First-principles data

With r²SCAN+rVV10, we obtain for rhombohedral AmNa3Cl6 (R3) an other spins edge below the valence band top of 1.64 eV and an other spins edge above the conduction band bottom of 2.56 eV.
With hybrid DFT (HSE06), we obtain for tetragonal TiSiO4 (titanium orthosilicate) (I4_1/a) a calculated least direct gap of 4.22 eV.
With DFT (r2SCAN), we obtain for Nb on the Ni site in cubic NiTi2 (Fd-3m) (1 in 8) a density of states within about 0.4 eV of the Fermi level of 0.996 states/eV per atom.
Calculations on rhombohedral PuThBr6 (R-3) with r²SCAN+U yield a mean Bader charge (Th) of 2.45 e, a mean Bader charge (Pu) of 1.60 e and a mean Bader charge (Br) of -0.67 e.
With hybrid DFT (HSE06), we obtain for CB electrons in fergusonite thulium niobate a highest power factor over relaxation time (300 K) of 18 ×10¹⁰ W/(m K² s), a highest power factor over relaxation time (600 K) of 38 ×10¹⁰ W/(m K² s) and a highest power factor over relaxation time (900 K) of 44 ×10¹⁰ W/(m K² s).
Calculations on gold(111)/Ta2Ni(211), lattice match 3 with r²SCAN+rVV10 yield a work of separation of 4.07 J/m², a shortest distance across of 2.51 Å and a contact potential of 1.07 eV.
With DFT (r2SCAN), we obtain for monoclinic MoErB3 (P2_1/m) a mean interband ε2 from 800 to 2500 nm of 33.
Calculations on monoclinic NpK2Cs3O6 (C2/m) with hybrid DFT (HSE06) yield a calculated band gap of 3.28 eV.